We ran GGA-PBEsol on ThCoH3 (Cmcm) and found that its volume is 10 Å³ per atom.
We ran GGA-PBEsol on BN (F-43m) (-4.5% biaxial strain in the (001) plane, other dimensions held) and found that its energy relative to the unstrained cell is 79.76 meV/atom and its mean in-plane stress, positive in tension is -52.81 GPa.
We ran r²SCAN on FeCu2Be3 (P4/mmm) and found that its formation energy is -0.1 eV per atom.
We ran r2SCAN+D3(BJ) on a sheet of Ga4SeS3 (Cm) (3 layers) and found that its cleavage energy is 0.3 J/m².